Calculated properties

Formula, Space group, Theory, E_f [eV atom⁻¹]
monoclinic Cs2NpPu2Se6, "C2/m, no. 12", r2SCAN+rVV10, -1.78
rhombohedral Na4AgCl5, "R-3m, no. 166", PBEsol+D3, -1.86
monoclinic Sc6ZnIn3, "P21/m, no. 11", r2SCAN, -0.42
monoclinic Rb2PaSnSe4, "P2/m, no. 10", r2SCAN+rVV10, -1.32